Simulation summary

[r2SCAN+U] Lu₂Cu(SO₄)₂(TeO₃)₂ (P1̄): magnetic moment per formula unit = 0.00 μB
[LDA (VWN)] FeCoPdNi (Pmmm) (remark: another spin order may be lower): magnetic moment per formula unit = 5.47 μB
[DFT (LDA)] Tl₂MnSnSe₄ (I4̄2m): magnetic moment per formula unit = 0.00 μB
[DFT-r2SCAN] antiperovskite Sc₃InB: magnetic moment per formula unit = 0.00 μB
[DFT-PBEsol] K₂Na₃LiNi₂O₄ (C222) (remark: another spin order may be lower): magnetic moment per formula unit = 2.00 μB
[r2SCAN+rVV10] Y₃ZrO (P4/mmm): magnetic moment per formula unit = 0.00 μB
[DFT-PBEsol] Heusler Co2MnGa (Fm-3m): magnetic moment per formula unit = 4.07 μB
[PBEsol+SOC] FeCuSbAsO₆ (R3) (remark: another spin order may be lower): magnetic moment per formula unit = 2.97 μB
[DFT-r2SCAN] V₃Ni₄Si₄ (Immm): magnetic moment per formula unit = 0.00 μB
[r2SCAN+rVV10] Cs₂NiBr₅ (I4mm): magnetic moment per formula unit = 1.00 μB
[DFT-r2SCAN] BaLaN₄ (C2): magnetic moment per formula unit = 0.00 μB
[DFT-PBEsol] CoPt5 (P4/mmm): magnetic moment per formula unit = 2.85 μB
[r2SCAN+rVV10] Rb₃OI (P6₃/mmc): magnetic moment per formula unit = 0.00 μB
[DFT-r2SCAN] NaSn₃P₃ (Pmc2₁): magnetic moment per formula unit = 0.00 μB
[LAK] MnCoNi6 (P4/mmm): magnetic moment per formula unit = 10.23 μB
[DFT-PBE] Ca₂ZnAs₂ (Ibam): magnetic moment per formula unit = 0.00 μB
[DFT-r2SCAN] Pt₂GaSn₂ (P3̄m1): magnetic moment per formula unit = 0.00 μB
[DFT-r2SCAN] Au₂TiAl (Pmmn): magnetic moment per formula unit = 0.00 μB
[DFT-r2SCAN] CeReN₃ (Pm3̄m) (remark: the magnetic order is undecided): magnetic moment per formula unit = 0.00 μB
[r2SCAN+D4] alpha-tetraphosphorus pentasulfide: magnetic moment per formula unit = 0.00 μB
[r2SCAN+rVV10] K₂NiH₆ (Fm3̄m): magnetic moment per formula unit = 0.00 μB
[DFT-r2SCAN] TlAgF₄ (I4₁/amd): magnetic moment per formula unit = 0.00 μB
[r2SCAN+rVV10] KCu₃Te₃ (Cmcm): magnetic moment per formula unit = 0.00 μB
[DFT-r2SCAN] Sc₂Ni₄Cu₂Ga₅ (Pm3̄): magnetic moment per formula unit = 0.00 μB
[DFT-HSE06] magnesium aluminate (Imma): magnetic moment per formula unit = 0.00 μB
[DFT-HSE06] SrCaSn2O6 (R3): magnetic moment per formula unit = 0.00 μB
[DFT-r2SCAN] SrC₆ (R3̄m): magnetic moment per formula unit = 0.00 μB
[DFT-r2SCAN] Sc₂Tc₃Ru (R3̄m): magnetic moment per formula unit = 0.00 μB
[r2SCAN+rVV10] AgCuAl₂Te₂Se₂ (C2): magnetic moment per formula unit = 0.00 μB
[DFT-r2SCAN] Hf₂NbAl (Cmcm): magnetic moment per formula unit = 0.00 μB
[DFT-r2SCAN] MgNi₂Cl₆ (C2/m) (remark: other calculations of this phase find no net moment): magnetic moment per formula unit = 4.00 μB
[DFT-r2SCAN] MgMn₃Sn₂ (P4mm): magnetic moment per formula unit = 0.00 μB